According to HSE06+BSE, CsAgPbF6 (P312) (constrained to the CsNaPbF6 lattice) has a binding energy of the lowest direct exciton of 1.895 eV and an energy of the lowest bright exciton of 1.342 eV.